Calculated properties

Ti4AuInN2 (P-6m2, hexagonal) | PET-OMat-S (machine-learned potential) | lowest zone-center optical phonon frequency (negative if imaginary) 62.83 cm⁻¹
HfSiGe2O8 (P2/m) | DFT (PBEsol) | lowest zone-center optical phonon frequency (negative if imaginary) 116.9 cm⁻¹ | mean clamped-ion dielectric constant 4.471 | orientation-averaged phonon thermal conductivity at 300 K 17.94 W/(m·K) | mean phonon thermal conductivity κph at 300 K, excluding phonon-isotope scattering 18.23 W/(m·K) | n∞ (orientational average) 2.115
ScInS2 (P63/mmc) | N12 | lowest zone-center optical phonon frequency (negative if imaginary) 32.23 cm⁻¹ | mean clamped-ion dielectric constant 11.03 | n∞ (orientational average) 3.322
Li2Mg2AlGaO6 (C2, monoclinic) | hybrid DFT (HSE06) | lowest zone-center optical phonon frequency (negative if imaginary) 192.2 cm⁻¹
MnPd2Pb (Fm-3m, cubic) | DFT (PBEsol) | lowest zone-center optical phonon frequency (negative if imaginary) 97.48 cm⁻¹
Ir2Rh2Cu (Cm) | hybrid DFT (HSE06) | lowest zone-center optical phonon frequency (negative if imaginary) 149.0 cm⁻¹
Sc2SbTe (P4/mmm, tetragonal) | PET-OMat-S (machine-learned potential) | lowest zone-center optical phonon frequency (negative if imaginary) 44.41 cm⁻¹
plumbous chloride (P21/m, monoclinic), +0.5% biaxial strain parallel to (100) | vdW-DF2 | lowest zone-center optical phonon frequency (negative if imaginary) 38.37 cm⁻¹
CoPd5 (Cmmm, orthorhombic) | EAM (force field) | lowest zone-center optical phonon frequency (negative if imaginary) 118.6 cm⁻¹
GaAl4AsSb4 (R3m), +1.5% biaxial strain in the (0001) plane | DFT (r2SCAN) | lowest zone-center optical phonon frequency (negative if imaginary) 39.94 cm⁻¹
AgHg2AlSe3S (Cm, monoclinic) | PET-OMat-S+D3(BJ) (machine-learned potential) | lowest zone-center optical phonon frequency (negative if imaginary) 18.39 cm⁻¹
anti-ThCr2Si2-type Gd2BiO2, +2% biaxial strain parallel to (001) | DFT (PBEsol) | lowest zone-center optical phonon frequency (negative if imaginary) 53.06 cm⁻¹
AuGaTe2 (I-42d, tetragonal), cell parameters taken from AgGaTe2 | DFT (r2SCAN) | lowest zone-center optical phonon frequency (negative if imaginary) 19.00 cm⁻¹
In2AlBAs4 (Amm2, orthorhombic), cell parameters taken from In2AlBP4 | PET-OMAD-S (machine-learned potential) | lowest zone-center optical phonon frequency (negative if imaginary) -37.41 cm⁻¹
Au3AgZn4 (R-3m, rhombohedral), pressure: 5 GPa | DFT (r2SCAN) | lowest zone-center optical phonon frequency (negative if imaginary) 48.57 cm⁻¹
NaTlSeTe (I212121) | DFT (PBEsol) | lowest zone-center optical phonon frequency (negative if imaginary) 19.93 cm⁻¹
Pb4CdSe5 (R-3m, rhombohedral) | GFN1-xTB (tight binding) | lowest zone-center optical phonon frequency (negative if imaginary) 39.84 cm⁻¹
MgAl2GeN4 (I-42m, tetragonal) | DFT (PBEsol) | lowest zone-center optical phonon frequency (negative if imaginary) 282.8 cm⁻¹ | mean clamped-ion dielectric constant 4.875 | n∞ (orientational average) 2.208 | extraordinary minus ordinary refractive index 0.052
Hf3WN4 (Cmmm, orthorhombic) | MACE-MPA-0 (machine-learned potential) | lowest zone-center optical phonon frequency (negative if imaginary) -58.90 cm⁻¹
magnesium hexafluorostannate (R-3, rhombohedral) | DFT (r2SCAN) | lowest zone-center optical phonon frequency (negative if imaginary) 110.7 cm⁻¹
In5Sn (Cmmm, orthorhombic) | hybrid DFT (HSE06) | lowest zone-center optical phonon frequency (negative if imaginary) 21.42 cm⁻¹
RbNa2P (Pmmn), on the lattice of CsNa2P | PBEsol+D3(BJ) | lowest zone-center optical phonon frequency (negative if imaginary) 58.95 cm⁻¹
V2Pb (I4/mmm) | PET-OMat-S (machine-learned potential) | lowest zone-center optical phonon frequency (negative if imaginary) 135.0 cm⁻¹
Pt3SeS3Te2 (P3m1), -2.4% biaxial strain in the (0001) plane | r2SCAN+D3(BJ) | lowest zone-center optical phonon frequency (negative if imaginary) 18.94 cm⁻¹
TaPdGe2 (P4/nmm) | PET-OMat-S (machine-learned potential) | lowest zone-center optical phonon frequency (negative if imaginary) 61.04 cm⁻¹
Au2AgCuIn2 (C2, monoclinic) | DFT (PBEsol) | lowest zone-center optical phonon frequency (negative if imaginary) 26.32 cm⁻¹
NbVAu2 (P4/mmm), +1.5% biaxial strain in the (110) plane, other dimensions held | DFT (r2SCAN) | lowest zone-center optical phonon frequency (negative if imaginary) 66.62 cm⁻¹
V5Pd (Cmmm, orthorhombic), ε_[001] = -2.25%, uniaxial | DFT (r2SCAN) | lowest zone-center optical phonon frequency (negative if imaginary) 139.3 cm⁻¹
HfTaVC2 (R3m, rhombohedral) | DFT (PBEsol) | lowest zone-center optical phonon frequency (negative if imaginary) 84.99 cm⁻¹
Ruddlesden-Popper Sr2TiO4 (I4/mmm), +1.5% biaxial strain in the (110) plane, other dimensions held | rigid-ion Morse (force field) | lowest zone-center optical phonon frequency (negative if imaginary) 99.69 cm⁻¹
MgAu2F8 (C2/m), -4.5% biaxial strain in the (001) plane | rVV10 | lowest zone-center optical phonon frequency (negative if imaginary) -52.83 cm⁻¹
CsScGeBr6 (P312), +4.5% shear strain between [11-20] and [0001] | DFT (PBEsol) | lowest zone-center optical phonon frequency (negative if imaginary) 20.95 cm⁻¹ | mean clamped-ion dielectric constant 3.680 | n∞ (orientational average) 1.918